Li<sub>2</sub>AgAsSe<sub>4</sub> [I-42m, tetragonal] was studied in DFT-PBEsol, where its conventional cell volume (Z = 2) equals 376.2 Å³ and its volume per atom equals 23.52 Å³. LiNbCu2 [I-4] was studied in DFT-r2SCAN, where its cell volume V equals 463.0 Å³ and its number of atoms in the cell equals 32. Within DFT-PBEsol, Cu<sub>6</sub>Hf<sub>2</sub>ZrAs<sub>6</sub> (copper hafnium zirconium arsenide) [P-31m, trigonal] is found to have a volume of the unit cell (15 atoms) of 249.3 Å³. ZrIr2B2 [P31] was studied in DFT-r2SCAN, where its conventional cell volume equals 182.2 Å³ and its number of formula units Z equals 3.